Simulation summary

Fe$_3$Pb$_4$O$_8$Cl (P4/mmm) by r²SCAN + spin-orbit coupling → magneto-crystalline anisotropy energy density K$_{MCA}$ -1.06 MJ/m³, MAE -0.52 meV per magnetic atom
GeSSe3Zr (No. 36) by r²SCAN+rVV10 → monolayer thickness between outermost atomic centers 6.98 angstrom, stacking period per layer in the parent crystal 7.45 angstrom, closest interlayer contact distance 3.73 angstrom
In$_2$Au$_{10}$Ba (Fmmm) by r2SCAN → plasma energy ħω_p 4.43 eV, root-mean-square Fermi velocity 7.98 ×10⁵ m/s, product of resistivity and mean free path 21.0 ×10⁻¹⁶ Ω m², lowest plasma frequency ω$_p$ 3.74 eV, max. plasma freq. 4.84 eV, resistivity–mean free path product along the best axis 17.4 ×10⁻¹⁶ Ω m²
RhLa$_6$Ge$_2$ (P$\bar{6}$2m) by r2SCAN → ⟨V$_{Bader}$⟩(La) 26.5 Å3, ⟨V$_{Bader}$⟩(Rh) 31.7 Å3, ⟨V$_{Bader}$⟩(Ge) 33.8 Å3